First-principles data

At the r2SCAN with HSE06 band edges level, interstitial O in lanthanum orthoantimonate (P21/c) (in the growth that favours it most) shows a formation energy (EF = Eg/2) of 1.98 eV. According to r2SCAN, Mg2WO5 (Cmcm) has a heat of formation of -2.7 eV/atom. Experiment gives undoped Zn2SiO4 (willemite, R-3) a band gap of 5.4 eV. At the HISS level, substitutional Be on the Zn site in zinc silicate phase II (1 in 8) shows a computed largest eigenvalue gap in the neighborhood of the Fermi level of 5.940 eV and a computed ε(lowest unoccupied) − ε(highest occupied) of 5.940 eV. According to r2SCAN + spin-orbit coupling, electrons in Ba2BiTaO6 (C2/m) has a highest power factor normalised by the relaxation time at 300 K with a Seebeck coefficient of magnitude no less than 100 microvolts per K of 8.5 ×10¹⁰ W/(m K² s). According to HSE06, CeBi2O4Cl (P4/mmm) has a magnitude of the largest Ce magnetic moment within atomic spheres of 0.93 μB. According to HSE06, Cr7Se8 (C2/m) has a computed Eg (one spin channel) of 2.50 eV. According to r2SCAN+SOC, Zn4Ru2Sc3 (C2/m) has a computed bandgap energy of 0.0 eV. According to AMSET without the carriers' screening of phonons (r2SCAN's bands fitted to HSE06's, with spin-orbit coupling), Zn4TeS3 (Pmn21) has a hole mobility at 600 K (AMSET) of 10 cm²/Vs, an AMSET power factor S²σ at optimal hole doping at 600 K of 5.7 μW/(cm K²), a S (AMSET, p = 10¹⁹ cm⁻³, T = 600 K) of 382 μV K⁻¹, a p-type zT_max at 600 K for an assumed κ_lat of 0.26, an AMSET hole mobility along the second-best axis at 600 K of 6 cm²/Vs and a polar optical phonon scattering rate of holes in the pure crystal at 600 K of 177.9 per ps. At the EAM (force field) level, Ni3WTi4 (P4/mmm) (remark: doubtful: it relaxed to a cell whose proportions differ from the given one's by over 8%) shows an elastic stiffness coefficient c44 of 93.25 GPa, a Poisson's ratio (Hill) of 0.330, a polycrystalline longitudinal elastic wave velocity vl of 5.331 km s⁻¹, a polycrystalline shear wave velocity of 2.688 km s⁻¹ and an elastic Debye temperature θD of 364.8 K. According to r2SCAN+rVV10 with HSE06 band edges, S vacancy in Bi2Ge2S5 (P-3m1) (site 1a at 0 0 0) (remark: further charges may be stable; By its imaginary polar vibration the perfect crystal would distort at 0 K, and these numbers are for the undistorted form) has a (2+/+) defect level above the top of the valence band of 0.98 eV, a (2+/+) defect level below the bottom of the conduction band of 0.00 eV, a (+/0) defect level above the top of the valence band of 0.98 eV and a donor ionization energy (+/0) of 0.00 eV. According to HSE06 + spin-orbit coupling, conduction electrons in Ga3YSrO7 (Cmm2) has a thermopower S with 1e+18 carriers/cm³ at 600 K of -464 μV K⁻¹, a thermopower S with 1e+19 carriers/cm³ at 600 K of -270 μV K⁻¹ and a thermopower S with 1e+20 carriers/cm³ at 600 K of -104 μV K⁻¹. At the r2SCAN+U level, Rb3Li2NpCl9 (P-3m1) shows an average volume per atom of 28 Å³/atom. At the r2SCAN level, a neutral missing O atom in Ti6NO2 (P-31m) (27-atom cell) shows an average outward displacement of the defect's nearest neighbors of 0.035 Å and a maximum atomic displacement in the host lattice of 0.044 Å. At the r2SCAN level, CoRuW (P63/mmc) shows a heat of formation of 0.1 eV/atom. At the r2SCAN level, La3Ru2Cu4 (C2/m) shows an average volume per atom of 21 Å³/atom. At the r2SCAN shifted to the HSE06 gap + spin-orbit coupling level, Y2LaNa3Te6 (C2/m) shows a long-wavelength refractive index of 2.59, an ε_inf of 6.69, a RI at 589 nm of 2.93, a long-wavelength Δn of 0.155, a birefringence at 589 nm of 0.285 and a direct absorption onset at α = 1 μm⁻¹ of 2.59 eV.